Simulation summary

PBEsol gives Fe4O5 [Cmcm, #63] (remark: not the ground state) a magnetic moment of 14.00 μB per formula unit.
r2SCAN gives pyrite-type zinc disulfide a magnetic moment of 0.00 μB per formula unit.
LDA gives Pb2RuSnO6 [P4/mmm] (remark: another spin order may be lower) a magnetic moment of 1.04 μB per formula unit.
r2SCAN+rVV10 predicts that Na2TlSb [Fm-3m] has a magnetic moment of 0.00 μB per formula unit.
PBEsol predicts that CaMnSn [P4/nmm, #129] (remark: not the ground state) has a magnetic moment of 3.65 μB per formula unit.
HSE06 gives In7CrV8O32 [C2/m] (remark: the magnetic order is undecided) a magnetic moment of 3.00 μB per formula unit.
r2SCAN+rVV10 gives AsTe3 [C2] a magnetic moment of 0.00 μB per formula unit.
r2SCAN predicts that Cd3SiO5 [P4/nmm] has a magnetic moment of 0.00 μB per formula unit.
r2SCAN gives AgCuV2O4 [P-6m2, #187] (remark: another spin order may be lower) a magnetic moment of 3.21 μB per formula unit.
rev-vdW-DF2 gives (SF6)7(AsF6) [Im-3m, #229] (remark: the magnetic order is undecided) a magnetic moment of 0.99 μB per formula unit.
r2SCAN gives zinc oxide [I4/mcm, #140] a magnetic moment of 0.00 μB per formula unit.
r2SCAN gives LaMn2Si2 [I4/mmm] a magnetic moment of 0.00 μB per formula unit.
PBE gives Rb3La2H6 [P-3m1, #164] a magnetic moment of 0.00 μB per formula unit.
r2SCAN+rVV10 gives NaScIn2F6 [Fm-3m] a magnetic moment of 0.00 μB per formula unit.
PW91 gives MnFe3 [P4/mmm, #123] (remark: other calculations of this phase find no net moment) a magnetic moment of 7.10 μB per formula unit.
r2SCAN+rVV10 predicts that thallium fluoride [Imm2, #44] has a magnetic moment of 0.00 μB per formula unit.
r2SCAN+U+rVV10 predicts that Ba3Sr4V2O11 [I4/mmm, #139] has a magnetic moment of 0.00 μB per formula unit.
r2SCAN gives FeNiBeSi2 [P3m1, #156] a magnetic moment of 1.15 μB per formula unit.
r2SCAN+U gives iron orthotitanate [P21, #4] a magnetic moment of 0.00 μB per formula unit.
r2SCAN gives AcTh2O4N [R3m, #160] a magnetic moment of 0.00 μB per formula unit.
r2SCAN+rVV10 predicts that zinc chloride [R-3m, #166] has a magnetic moment of 0.00 μB per formula unit.
r2SCAN predicts that CaSn(CO3)2 [P63/mmc, #194] has a magnetic moment of 0.00 μB per formula unit.
revTPSS predicts that MnFe2 [P-3m1] (remark: another spin order may be lower) has a magnetic moment of 5.30 μB per formula unit.
r2SCAN+rVV10 predicts that La2SnSb [Cmcm, #63] has a magnetic moment of 0.00 μB per formula unit.